DFT results

Within HSE06, Sc5O3N3 (Cmcm) is found to have a computed least direct gap of 2.60 eV.

KNpTiO5 (C2/c) was studied in r²SCAN, where its computed least direct gap equals 0.80 eV and its computed band gap with spin-orbit coupling equals 0.61 eV.

PuUO4 (R-3m) was studied in r2SCAN+U, where its computed least direct gap equals 0.43 eV and its computed band gap with spin-orbit coupling equals 0.32 eV.

Within r2SCAN+U, FeCo2F6 (P42/mnm) is found to have a computed least direct gap of 2.63 eV.